compound & space group & theory & result \\
\hline
hexagonal BaGe$_{2}$Sn$_{3}$ & #191 & r²SCAN+SOC & unit cell volume (Z = 1) 170.2 Å³ \\
cubic Cu$_{5}$Ti & #216 & r²SCAN & unit cell volume 299.8 Å³; number of formula units Z 4 \\
LiMgAl2SbTe3 & Cm & r²SCAN+rVV10 & unit cell volume 487.5 Å³; number of formula units Z 2 \\
rhombohedral NbTaLiNaO$_{6}$ & #146 & PBEsol & unit cell volume (hexagonal axes) 339.4 Å³; number of atoms in the cell 30 \\
orthorhombic Bi$_{3}$AlEu$_{3}$ & #64 & PBE+U & unit cell volume (56 atoms) 2019 Å³; volume per atom 36.06 Å³ \\
hexagonal Ni$_{3}$Mo & #194 & r²SCAN & unit cell volume 92.91 Å³; number of formula units Z 2 \\
monoclinic Cu$_{2}$FeCa$_{3}$O$_{6}$ & #12 & HSE06 & unit cell volume (Z = 2) 285.7 Å³ \\
monoclinic hafnium(IV) silicate & #5 & PBE & unit cell volume 488.0 Å³; number of atoms in the cell 24 \\
PbSnBr4 & P21 & rev-vdW-DF2 & unit cell volume (Z = 2) 393.0 Å³ \\
Zr4Ti4Ag3Au & I4mm & PBEsol & unit cell volume 443.2 Å³; number of atoms in the cell 24 \\
trigonal Sn$_{2}$CuPd & #164 & optB86b-vdW & unit cell volume (Z = 1) 77.91 Å³ \\
monoclinic PtPdS$_{4}$ & #14 & r²SCAN+rVV10 & unit cell volume (Z = 2) 234.8 Å³; volume per atom 19.57 Å³ \\
rhombohedral Ni$_{2}$CoRuSi$_{8}$ & #160 & r²SCAN & unit cell volume (hexagonal axes) 477.3 Å³; number of atoms in the cell 36; volume per atom 13.26 Å³ \\
hexagonal SnHgSr & #186 & r²SCAN+rVV10 & unit cell volume (6 atoms) 171.5 Å³ \\
RhNiIn2 & P4/mmm & MACE-MPA-0 (machine-learned potential) & unit cell volume (Z = 1) 65.53 Å³ \\
orthorhombic Pb$_{2}$SnRh$_{6}$Ti$_{3}$ & #71 & r²SCAN & unit cell volume (24 atoms) 382.6 Å³ \\
AlB2-type niobium diboride & #191 & PET-OMAD-S (machine-learned potential) & unit cell volume 27.33 Å³; number of formula units Z 1; volume per atom 9.111 Å³ \\
monoclinic CuInBr$_{3}$ & #14 & PET-OMat-S (machine-learned potential) & unit cell volume (Z = 4) 594.4 Å³; volume per atom 29.72 Å³ \\
Cs2SO4 & Pnma & revPBE+D3 & unit cell volume 597.2 Å³; number of formula units Z 4; volume per atom 21.33 Å³ \\
tetragonal In$_{3}$ZnSr & #107 & r²SCAN+D3(BJ)+SOC & unit cell volume (Z = 2) 253.2 Å³; volume per atom 25.32 Å³ \\
Hf2ZrN & Immm & HSE06 & unit cell volume (Z = 2) 141.5 Å³ \\
hexagonal Nb$_{2}$TaN$_{3}$ & #187 & r²SCAN & unit cell volume 64.99 Å³; number of formula units Z 1; volume per atom 10.83 Å³ \\
monoclinic ZnBaH$_{4}$ & #11 & r²SCAN & unit cell volume (12 atoms) 167.9 Å³ \\
Cd3ZnTe4 & P-4m2 & LDA & unit cell volume 251.1 Å³; number of formula units Z 1 \\